DFT results

r²SCAN+rVV10 run on CsAgTiTe3 in No. 11 finished: unit cell volume = 382.7 Å³, number of formula units Z = 2
r²SCAN run on Hg3SeTe2 in No. 115 finished: volume of the unit cell = 401.6 Å³, number of atoms in the cell = 12
WC run on Ga3P2N in No. 119 finished: conventional cell volume (Z = 2) = 202.5 Å³, volume per atom = 16.87 Å³
rev-vdW-DF2 run on BrCl in No. 63 finished: volume of the unit cell (Z = 4) = 226.3 Å³
r²SCAN+rVV10 run on La2ZnTe in No. 63 finished: volume of the unit cell (Z = 4) = 498.1 Å³, volume per atom = 31.13 Å³
r²SCAN run on Ti5MoRu4 in No. 123 finished: unit cell volume = 146.8 Å³, number of formula units Z = 1
r²SCAN+SOC run on ZrRh2Cu in No. 123 finished: unit-cell volume = 59.05 Å³, number of formula units Z = 1
r²SCAN+rVV10 run on Zn3In2Ge3Te9 in P3m1 finished: unit-cell volume = 478.9 Å³, number of atoms in the cell = 17
PET-OMat-S (machine-learned potential) run on RbAuC2N2 in No. 148 finished: unit cell volume (hexagonal axes, Z = 9) = 1487 Å³, volume per atom = 27.54 Å³
SevenNet-l3i5 (machine-learned potential) run on ScCu2InO4 in No. 12 finished: unit cell volume = 218.0 Å³, number of formula units Z = 2, volume per atom = 13.62 Å³
r²SCAN run on KCoTaSe3 in No. 11 finished: cell volume (12 atoms) = 276.1 Å³, volume per atom = 23.01 Å³
LDA run on TaAu in No. 129 finished: conventional cell volume (4 atoms) = 67.64 Å³